DFT results

Q: What does DFT (r2SCAN) give for Ag4CaMg (C2/m)?
A: The width of the hyperbolic frequency range is 0.00 eV and the average interband ε₂ between 800 and 2500 nm is 37.